Simulation summary

| Compound | Space group | Theory | Remark | Result |
|---|---|---|---|---|
| SiSeS | I212121 | GGA-PBE | - | unit cell volume (12 atoms) 304.4 Å³ |
| Hf6TaSi7 | C2/m | GGA-PBE | - | volume of the conventional unit cell (Z = 2) 527.8 Å³ |
| ScGaN2 | Amm2 | PET-OMAD-S (machine-learned potential) | - | cell volume 249.4 Å³; number of formula units Z 6 |
| Gd3Sc3TeO12 | R3 | HISS | - | conventional cell volume (hexagonal axes, Z = 3) 720.4 Å³ |
| YZrN2 | P4/mmm | r2SCAN meta-GGA | - | unit-cell volume 52.75 Å³; number of formula units Z 1; volume per atom 13.19 Å³ |
| niobium pentoxide (Nb2O5) | C2/m | SOGGA11 | doubtful: it relaxed to a cell whose proportions differ from the given one's by over 8% | cell volume V 257.1 Å³; number of atoms in the cell 14; volume per atom 18.36 Å³ |
| tin dioxide (SnO2) | P-3m1 | rev-vdW-DF2 | - | volume of the conventional unit cell (3 atoms) 41.04 Å³ |
| WMoN2 | I4mm | GGA-PBE | - | unit-cell volume 96.65 Å³; number of formula units Z 2 |
| zincite (zinc oxide) | - | r2SCAN meta-GGA | - | unit cell volume (Z = 2) 47.56 Å³ |
| Hf3TaSb4 | R3 | GGA-PBEsol | - | unit-cell volume (hexagonal axes, Z = 3) 502.1 Å³ |
| LaPtAuSn2 | P4/nmm | r2SCAN meta-GGA | - | volume of the conventional unit cell (Z = 2) 234.2 Å³ |
| CsPd2S3 | R-3m | r²SCAN+rVV10 | - | conventional cell volume (hexagonal axes, Z = 6) 892.8 Å³ |